First-principles data

r2SCAN with HSE06 band edges predicts that interstitial Ba in BaGeO3 (space group P212121) (remark: further charges may be stable) has a no. of unpaired e⁻ (charge +2) of 0.00 and a no. of unpaired e⁻ (charge +1) of 1.
r2SCAN+rVV10 with HSE06 band edges gives Ge vacancy in K2GeAs2 (space group Ibam) a no. of unpaired e⁻ (charge +2) of 0.00, a no. of unpaired e⁻ (charge +1) of 1 and a no. of unpaired e⁻ (charge 0) of 0.00.
r2SCAN with HSE06 band edges predicts that In vacancy in bixbyite In2O3 (space group Ia-3) (site 24d at 0.28 0 0.25) (remark: further charges may be stable) has a no. of unpaired e⁻ (charge +3) of 0.00, a no. of unpaired e⁻ (charge +2) of 1, a no. of unpaired e⁻ (charge +1) of 0.00, a no. of unpaired e⁻ (charge 0) of 1, a no. of unpaired e⁻ (charge -1) of 0.00 and a no. of unpaired e⁻ (charge -2) of 1.
r2SCAN+rVV10 with HSE06 band edges gives a N dopant on a S site in 2H-SnS₂ (remark: further charges may be stable) a no. of unpaired e⁻ (charge +3) of 0.00, a no. of unpaired e⁻ (charge 0) of 1 and a no. of unpaired e⁻ (charge -1) of 0.00.
r2SCAN with HSE06 band edges predicts that a native Mo interstitial in Mo1 O3 (space group Pna2₁, orthorhombic) (remark: further charges may be stable) has a no. of unpaired e⁻ (charge +6) of 0.00 and a no. of unpaired e⁻ (charge +5) of 1.
r2SCAN with HSE06 band edges gives a Te dopant on a Sb site in Cu1 O1 Sb1 Se2 Sr1 (space group P2₁/m, monoclinic) a no. of unpaired e⁻ (charge +1) of 0.00, a no. of unpaired e⁻ (charge 0) of 1, a no. of unpaired e⁻ (charge -1) of 0.00 and a no. of unpaired e⁻ (charge -3) of 0.00.
r2SCAN with HSE06 band edges predicts that a Nb dopant on a Zr site in wurtsalt ZnZrN₂ (space group P3m1, trigonal) (remark: further charges may be stable) has a no. of unpaired e⁻ (charge +1) of 0.00, a no. of unpaired e⁻ (charge 0) of 1 and a no. of unpaired e⁻ (charge -1) of 2.
r2SCAN with HSE06 band edges gives a Co dopant on a Mg site in Ba1 Mg1 O8 Si2 Sr2 (space group P3̄m1, trigonal) (remark: further charges may be stable) a no. of unpaired e⁻ (charge +1) of 4, a no. of unpaired e⁻ (charge 0) of 3 and a no. of unpaired e⁻ (charge -1) of 2.
r2SCAN+rVV10 with HSE06 band edges predicts that Sr on Ag's site in AgAuCl4 (space group C2/c) (remark: further charges may be stable) has a no. of unpaired e⁻ (charge +1) of 0.00 and a no. of unpaired e⁻ (charge 0) of 1.
r2SCAN with HSE06 band edges predicts that H vacancy in K3ErSi3O8(OH)2 (space group Pnma) has a no. of unpaired e⁻ (charge +1) of 0.00, a no. of unpaired e⁻ (charge 0) of 1 and a no. of unpaired e⁻ (charge -1) of 0.00.
r2SCAN with HSE06 band edges gives a Sc-on-Ti antisite defect in Ca1 O6 Sc2 Ti1 (space group R3, rhombohedral) (remark: further charges may be stable) a no. of unpaired e⁻ (charge 0) of 1 and a no. of unpaired e⁻ (charge -1) of 0.00.
r2SCAN with HSE06 band edges gives a Li dopant on a Sr site in In1 La1 O4 Sr1 (space group Pca2₁, orthorhombic) a no. of unpaired e⁻ (charge 0) of 1 and a no. of unpaired e⁻ (charge -1) of 0.00.
r2SCAN with HSE06 band edges gives a native As interstitial in As3 Ga4 P1 (space group P4̄3m, cubic) a no. of unpaired e⁻ (charge +1) of 0.00, a no. of unpaired e⁻ (charge 0) of 1 and a no. of unpaired e⁻ (charge -1) of 0.00.
r2SCAN with HSE06 band edges gives a vacancy on the Y sublattice in Ba1 O4 Y2 (space group Pnma, orthorhombic) (site 4c at 0.07 0.25 0.39) (remark: further charges may be stable) a no. of unpaired e⁻ (charge +1) of 0.00, a no. of unpaired e⁻ (charge -2) of 1 and a no. of unpaired e⁻ (charge -3) of 0.00.
r2SCAN with HSE06 band edges predicts that interstitial F in BiB2O4F (space group P32) has a no. of unpaired e⁻ (charge +1) of 0.00, a no. of unpaired e⁻ (charge 0) of 1 and a no. of unpaired e⁻ (charge -1) of 0.00.
r2SCAN+rVV10 with HSE06 band edges predicts that a vacancy on the La sublattice in Ag1 La1 S1 Se2 Sr1 (space group Cmcm, orthorhombic) (remark: further charges may be stable) has a no. of unpaired e⁻ (charge +1) of 0.00, a no. of unpaired e⁻ (charge 0) of 1, a no. of unpaired e⁻ (charge -2) of 1 and a no. of unpaired e⁻ (charge -3) of 0.00.
r2SCAN with HSE06 band edges predicts that a native Bi interstitial in δ-BiB₃O₆ has a no. of unpaired e⁻ (charge +5) of 0.00, a no. of unpaired e⁻ (charge +4) of 1, a no. of unpaired e⁻ (charge +3) of 0.00, a no. of unpaired e⁻ (charge +1) of 0.00, a no. of unpaired e⁻ (charge 0) of 1 and a no. of unpaired e⁻ (charge -1) of 0.00.
r2SCAN+rVV10 with HSE06 band edges gives a vacancy on the Mg sublattice in Cu2 Mg1 S1 Si1 Te3 (space group Cm, monoclinic) (remark: further charges may be stable) a no. of unpaired e⁻ (charge -1) of 1 and a no. of unpaired e⁻ (charge -2) of 0.00.
r2SCAN+rVV10 with HSE06 band edges gives a vacancy on the Ge sublattice in Br7 Cs2 Ge2 Rb1 (space group C2/m, monoclinic) (remark: further charges may be stable) a no. of unpaired e⁻ (charge -1) of 1 and a no. of unpaired e⁻ (charge -2) of 0.00.
r2SCAN with HSE06 band edges gives a Ta dopant on a W site in Li2 O7 W2 (space group P1̄, triclinic) (site 2i at 0.19 0.95 0.84) (remark: further charges may be stable) a no. of unpaired e⁻ (charge +2) of 1, a no. of unpaired e⁻ (charge +1) of 0.00 and a no. of unpaired e⁻ (charge -1) of 0.00.
r2SCAN with HSE06 band edges gives Be vacancy in ZnBe2S3 (space group Fdd2) (site 8a at 0 0 0.5) (remark: further charges may be stable) a no. of unpaired e⁻ (charge +2) of 0.00, a no. of unpaired e⁻ (charge 0) of 0.00, a no. of unpaired e⁻ (charge -1) of 1 and a no. of unpaired e⁻ (charge -2) of 0.00.
r2SCAN with HSE06 band edges predicts that interstitial N in rock-salt YN (space group Fm-3m) has a no. of unpaired e⁻ (charge +1) of 2, a no. of unpaired e⁻ (charge 0) of 1 and a no. of unpaired e⁻ (charge -1) of 0.00.
r2SCAN with HSE06 band edges gives H in an interstitial position in Cu2 Ga1 O4 Sc1 (space group P3̄m1, trigonal) a no. of unpaired e⁻ (charge +1) of 0.00, a no. of unpaired e⁻ (charge 0) of 1 and a no. of unpaired e⁻ (charge -1) of 0.00.
r2SCAN with HSE06 band edges gives N on O's site in perovskite YGaO3 (space group Pnma) (site 8d at 0.2 0.55 0.7) a no. of unpaired e⁻ (charge +3) of 0.00, a no. of unpaired e⁻ (charge +2) of 1, a no. of unpaired e⁻ (charge 0) of 1 and a no. of unpaired e⁻ (charge -1) of 0.00.